{"compound": "gamma-tantalum oxide nitride", "system": "S_N, 4i position, fractional coordinates 0.05, 0, 0.86", "method": "r2SCAN with HSE06 band edges", "remark": "further charges may be stable", "charge-state transition level (+/0) referenced to the VBM [eV]": 3.36, "charge-state transition level (+/0) under the CBM [eV]": 0.01}
{"compound": "α-aluminum(III) oxide", "space_group": "R-3c", "system": "(Ti_Al + Y_Al) complex", "method": "DFT-HSE06", "charge-state transition level (2+/+) referenced to the VBM [eV]": 0.13, "charge-state transition level (2+/+) under the CBM [eV]": 7.98, "charge-state transition level (+/0) referenced to the VBM [eV]": 4.18, "charge-state transition level (+/0) under the CBM [eV]": 3.93, "charge-state transition level (0/-) referenced to the VBM [eV]": 6.03, "charge-state transition level (0/-) under the CBM [eV]": 2.08}
{"compound": "Cu2MgSiTe4", "space_group": "I-42m", "system": "Ho on Cu's site", "method": "DFT-HSE06", "remark": "further charges may be stable; 4f levels left out", "charge-state transition level (2+/+) referenced to the VBM [eV]": 0.72, "charge-state transition level (2+/+) under the CBM [eV]": 0.84, "charge-state transition level (+/0) referenced to the VBM [eV]": 0.82, "charge-state transition level (+/0) under the CBM [eV]": 0.74}
{"compound": "InAlSb2", "space_group": "R3m", "system": "Sn_In", "method": "DFT-HSE06", "remark": "further charges may be stable", "charge-state transition level (+/0) referenced to the VBM [eV]": 1.16, "charge-state transition level (+/0) under the CBM [eV]": 0.00}
{"compound": "rock-salt CaSe", "space_group": "Fm-3m", "system": "Eu on Ca's site", "method": "r2SCAN+rVV10 with HSE06 band edges", "charge-state transition level (+/0) referenced to the VBM [eV]": 0.88, "charge-state transition level (+/0) under the CBM [eV]": 2.08}
{"compound": "magnesium monoxide (MgO)", "space_group": "Fm-3m", "system": "Li_Mg", "experimental value": "MgO (Fm-3m): defect level above the valence band 0.69 eV (single crystal, for Li, acceptor, Li on Mg site, thermal activation energy, thermally stimulated depolarisation)", "method": "DD-RSH-CAM", "remark": "further charges may be stable", "charge-state transition level (0/-) referenced to the VBM [eV]": 1.91, "charge-state transition level (0/-) under the CBM [eV]": 6.66}
{"compound": "Pb3SnTe4", "space_group": "P4/mmm", "system": "V_Sn", "method": "r2SCAN+rVV10 with HSE06 band edges", "charge-state transition level (0/-) referenced to the VBM [eV]": 0.00, "charge-state transition level (0/-) under the CBM [eV]": 0.65, "charge-state transition level (-/2-) referenced to the VBM [eV]": 0.00, "charge-state transition level (-/2-) under the CBM [eV]": 0.65}
{"compound": "coesite (silicon(IV) oxide)", "system": "Fe_Si, Wyckoff position 8f (0.22, 0.41, 0.46)", "method": "r2SCAN with HSE06 band edges", "charge-state transition level (+/0) referenced to the VBM [eV]": 1.29, "charge-state transition level (+/0) under the CBM [eV]": 6.42, "charge-state transition level (0/-) referenced to the VBM [eV]": 2.59, "charge-state transition level (0/-) under the CBM [eV]": 5.11, "charge-state transition level (-/2-) referenced to the VBM [eV]": 7.05}
{"compound": "scandium carbodiimide (Sc2(CN2)3)", "space_group": "R-3c", "system": "P_N", "method": "r2SCAN with HSE06 band edges", "remark": "further charges may be stable", "charge-state transition level (4+/2+) referenced to the VBM [eV]": 0.80, "charge-state transition level (4+/2+) under the CBM [eV]": 3.86, "charge-state transition level (+/0) referenced to the VBM [eV]": 1.55, "charge-state transition level (+/0) under the CBM [eV]": 3.11}
{"compound": "Hf2Pd2AlSb", "space_group": "I-42d", "system": "Te_Sb", "method": "DFT-HSE06", "charge-state transition level (+/0) referenced to the VBM [eV]": 0.67, "charge-state transition level (+/0) under the CBM [eV]": 0.01}
{"compound": "CaZn2As2", "space_group": "P-3m1", "system": "Zn_As", "method": "DFT-HSE06", "charge-state transition level (+/0) referenced to the VBM [eV]": 0.42, "charge-state transition level (+/0) under the CBM [eV]": 0.86, "charge-state transition level (0/-) referenced to the VBM [eV]": 0.64, "charge-state transition level (0/-) under the CBM [eV]": 0.64, "charge-state transition level (-/2-) referenced to the VBM [eV]": 1.03, "charge-state transition level (-/2-) under the CBM [eV]": 0.26}
{"compound": "zinc-blende gallium monoarsenide", "system": "W_Ga", "method": "DD-RSH-CAM", "charge-state transition level (+/0) referenced to the VBM [eV]": 1.02, "charge-state transition level (+/0) under the CBM [eV]": 0.51, "charge-state transition level (0/-) referenced to the VBM [eV]": 1.38, "charge-state transition level (0/-) under the CBM [eV]": 0.15}
{"compound": "In7AlP8", "space_group": "F-43m", "system": "C on P's site, site 16e at 0.88 0.88 0.88", "method": "r2SCAN+rVV10 with HSE06 band edges", "charge-state transition level (0/-) referenced to the VBM [eV]": 0.06, "charge-state transition level (0/-) under the CBM [eV]": 1.64}
{"compound": "zinc-blende gallium(III) antimonide", "system": "(Ga_Sb + V_Sb) complex", "method": "DFT-r2SCAN", "remark": "Ga_Sb–v_Sb(-3) can rearrange into a lower defect; the host may rearrange around Ga_Sb–v_Sb(-3); Ga_Sb–v_Sb can rearrange into a lower defect", "charge-state transition level (-/3-) referenced to the VBM [eV]": 0.45}
{"compound": "Zn2SeS", "space_group": "P3m1", "system": "V_S", "method": "r2SCAN with HSE06 band edges", "charge-state transition level (2+/0) referenced to the VBM [eV]": 1.25, "charge-state transition level (2+/0) under the CBM [eV]": 1.41}
{"compound": "Mg3ZnO4", "space_group": "Pmmm", "system": "Li_Zn", "method": "DD-RSH-CAM", "remark": "further charges may be stable", "charge-state transition level (+/0) referenced to the VBM [eV]": 0.93, "charge-state transition level (+/0) under the CBM [eV]": 5.87, "charge-state transition level (0/-) referenced to the VBM [eV]": 1.06, "charge-state transition level (0/-) under the CBM [eV]": 5.73}
{"compound": "CaAs2O6", "space_group": "P-31m", "system": "V_As", "method": "r2SCAN with HSE06 band edges", "charge-state transition level (0/-) referenced to the VBM [eV]": 2.82, "charge-state transition level (0/-) under the CBM [eV]": 2.89, "charge-state transition level (-/2-) referenced to the VBM [eV]": 3.84, "charge-state transition level (-/2-) under the CBM [eV]": 1.87, "charge-state transition level (2-/3-) referenced to the VBM [eV]": 4.00, "charge-state transition level (2-/3-) under the CBM [eV]": 1.71}
{"compound": "Zr3Sn2Se8", "space_group": "C2/m", "system": "vanadium at the Zr position, Wyck. 4h, x/a = 0, y/b = 0.26, z/c = 0.5", "method": "r2SCAN+rVV10 with HSE06 band edges", "remark": "further charges may be stable", "charge-state transition level (0/-) referenced to the VBM [eV]": 0.08, "charge-state transition level (0/-) under the CBM [eV]": 0.82, "charge-state transition level (-/2-) referenced to the VBM [eV]": 0.50, "charge-state transition level (-/2-) under the CBM [eV]": 0.40}
{"compound": "2H-tungsten(IV) selenide", "system": "Si_Se", "method": "r2SCAN+rVV10 with HSE06 band edges", "charge-state transition level (0/-) referenced to the VBM [eV]": 0.53, "charge-state transition level (0/-) under the CBM [eV]": 0.97, "charge-state transition level (-/2-) referenced to the VBM [eV]": 1.28, "charge-state transition level (-/2-) under the CBM [eV]": 0.22}
{"compound": "inverse spinel magnesium gallium oxide", "space_group": "Imma", "system": "Al_Mg", "method": "DFT-HSE06", "charge-state transition level (+/0) referenced to the VBM [eV]": 4.51, "charge-state transition level (+/0) under the CBM [eV]": 0.04}
{"compound": "BaGe2As2", "space_group": "P42mc", "system": "Te_As", "method": "r2SCAN+rVV10 with HSE06 band edges", "charge-state transition level (+/0) referenced to the VBM [eV]": 0.69, "charge-state transition level (+/0) under the CBM [eV]": 0.01}
{"compound": "YWN3", "space_group": "C2/c", "system": "Y_W", "method": "DD-RSH-CAM", "remark": "further charges may be stable", "charge-state transition level (3+/2+) referenced to the VBM [eV]": 0.83, "charge-state transition level (3+/2+) under the CBM [eV]": 2.92, "charge-state transition level (2+/+) referenced to the VBM [eV]": 2.08, "charge-state transition level (2+/+) under the CBM [eV]": 1.67, "charge-state transition level (+/3-) referenced to the VBM [eV]": 2.25, "charge-state transition level (+/3-) under the CBM [eV]": 1.50}
{"compound": "CdGeAsP", "space_group": "I212121", "system": "O on P's site", "method": "DFT-HSE06", "charge-state transition level (+/-) referenced to the VBM [eV]": 0.83, "charge-state transition level (+/-) under the CBM [eV]": 0.22}
{"compound": "ZnRh2Se4", "space_group": "Fd-3m", "system": "H_i", "method": "DFT-HSE06", "charge-state transition level (+/0) referenced to the VBM [eV]": 0.92, "charge-state transition level (+/0) under the CBM [eV]": 0.41, "charge-state transition level (0/-) referenced to the VBM [eV]": 0.96, "charge-state transition level (0/-) under the CBM [eV]": 0.37}